First-principles data

monoclinic SbSe₂ (C2/c, no. 15) | DFT-PBEsol | volume of the unit cell (Z = 8): 661.9 Å³
monoclinic C₆Br₃F₃ (C2/c, no. 15) | r2SCAN+D3(BJ) | conventional cell volume (48 atoms): 808.3 Å³ | volume per atom: 16.84 Å³
cubic Sc₂BeAl (Fm-3m, no. 225) | DFT (r2SCAN) | cell volume: 284.6 Å³ | number of atoms in the cell: 16 | volume per atom: 17.79 Å³
monoclinic Nd₄Cu₅O₁₁ (C2/m, no. 12) | r2SCAN+U | cell volume V: 1057 Å³ | number of atoms in the cell: 80
TiNi5Si (P4/mmm) | DFT (r2SCAN) | unit cell volume: 81.97 Å³ | number of atoms in the cell: 7
tetragonal GeSnO₂ (P4mm, no. 99) | rev-vdW-DF2 | conventional cell volume: 64.06 Å³ | number of formula units Z: 1
rhombohedral Ge₈Te₇Se (R3m, no. 160) | r2SCAN+D4 | unit cell volume (hexagonal axes): 1319 Å³ | number of formula units Z: 3
hexagonal Sr₃RuSb₃ (P-6m2, no. 187) | DFT (r2SCAN) | volume of the unit cell (Z = 1): 225.1 Å³ | volume per atom: 32.16 Å³
tetragonal BaRu₂SiAs (I4mm, no. 107) | DFT (r2SCAN) | volume of the unit cell: 208.2 Å³ | number of atoms in the cell: 10
triclinic ordered Ag₂SnSTe₁.₅Se₀.₅ (P1, no. 1) | DFT (r2SCAN) | volume of the unit cell: 351.1 Å³ | number of atoms in the cell: 12
InAl3Sb4 (Pmc21) | DFT (r2SCAN) | cell volume: 492.5 Å³ | number of atoms in the cell: 16
monoclinic PdPt₃Ag (C2/c, no. 15) | hybrid DFT (HSE06) | unit cell volume: 308.5 Å³ | number of formula units Z: 4
trigonal TaPt₂SSe₅ (P3m1, no. 156) | r2SCAN+rVV10 | cell volume V (Z = 1): 194.2 Å³
Ag3Tl3P2 (R-3m) | r2SCAN+rVV10 | unit-cell volume (hexagonal axes, Z = 3): 569.8 Å³
orthorhombic Sn₂PbSi₅ (Cmm2, no. 35) | DFT (LDA) | unit cell volume: 389.5 Å³ | number of atoms in the cell: 16
orthorhombic Mg₃TaN₃ (Cmcm, no. 63) | PET-OMat-S (machine-learned potential) | unit cell volume: 370.5 Å³ | number of formula units Z: 4